Computed values

We ran r2SCAN meta-GGA on AlFe in P4/mmm and found that its unit cell volume is 25.26 Å³ and its number of atoms in the cell is 2.
We ran r2SCAN meta-GGA on SrRh3Ga2 in P6/mmm and found that its unit cell volume is 106.0 Å³ and its number of formula units Z is 1.
We ran PET-OMat-S (machine-learned potential) on O₂PbSeZr in P4/mmm and found that its unit cell volume (5 atoms) is 96.69 Å³.
We ran DFT (PBEsol) on CdSe₃Te₃Zn₅ in P3m1 and found that its unit cell volume (12 atoms) is 312.2 Å³.
When C₂FeLa in Cc is calculated with r2SCAN meta-GGA, the unit cell volume (Z = 4) is 223.4 Å³.
We ran DFT (PBEsol) on Cr₄MnO₈V in F-43m (remark: not the ground state) and found that its unit cell volume (Z = 4) is 586.1 Å³ and its volume per atom is 10.47 Å³.
We ran rev-vdW-DF2 on WMoSe4 in P-6m2 and found that its unit cell volume is 123.5 Å³ and its number of atoms in the cell is 6.
When AlNiTm₄ in F-43m is calculated with r2SCAN meta-GGA, the unit cell volume (Z = 16) is 2253 Å³ and the volume per atom is 23.47 Å³.
When BaF₆Rh in R-3m is calculated with SevenNet-0 (machine-learned potential), the unit cell volume (hexagonal axes, 24 atoms) is 365.5 Å³.
We ran WC on C₃Hf₂Ta in I4/mmm and found that its unit cell volume is 141.8 Å³, its number of atoms in the cell is 12 and its volume per atom is 11.82 Å³.
When CuAu-I ordered GaInAs2 in P-4m2 is calculated with PET-OMAD-S (machine-learned potential), the unit cell volume is 101.7 Å³ and the number of formula units Z is 1.
When CuNi₃V₄ in Fmm2 is calculated with DFT (PBEsol), the unit cell volume (Z = 4) is 371.0 Å³.
We ran r2SCAN meta-GGA on GaTa in P2₁/m and found that its unit cell volume is 64.70 Å³ and its number of atoms in the cell is 4.
When Se in P3₁21 is calculated with PET-OMat-S+D3(BJ) (machine-learned potential), the unit cell volume is 75.85 Å³ and the number of atoms in the cell is 3.
We ran vdW-DF2 on Si in C2/m and found that its unit cell volume is 277.5 Å³ and its number of atoms in the cell is 12.
We ran r2SCAN meta-GGA on Ag2NiMn2S6 in C2/m and found that its unit cell volume is 436.3 Å³ and its number of atoms in the cell is 22.
When C₃HfNbW in I4mm is calculated with r2SCAN+D3(BJ)+SOC, the unit cell volume (Z = 2) is 133.9 Å³ and the volume per atom is 11.16 Å³.
We ran r2SCAN+rVV10 on Mo₁₄O₇₆TeV₁₄ in R3 and found that its unit cell volume (hexagonal axes) is 4404 Å³ and its number of atoms in the cell is 315.
When Hg₃Na₂S₄ in Pbca is calculated with r2SCAN meta-GGA, the unit cell volume (36 atoms) is 865.1 Å³.
We ran rSCAN on hexagonal B₂Ti and found that its unit cell volume is 25.47 Å³ and its number of formula units Z is 1.
We ran r2SCAN meta-GGA on Ga₄OSe₄ in P2/m and found that its unit cell volume (Z = 2) is 453.1 Å³.
When HfO₄Zr in P-4m2 is calculated with AM05, the unit cell volume is 66.36 Å³ and the number of atoms in the cell is 6.
When Pb₂SeTe in P4/mmm is calculated with DFT (PBEsol), the unit cell volume is 123.5 Å³ and the number of formula units Z is 1.
When Hg₃Mn₇O₁₄Sr₂ in C2/m is calculated with PBE+U, the unit cell volume is 730.1 Å³ and the number of atoms in the cell is 52.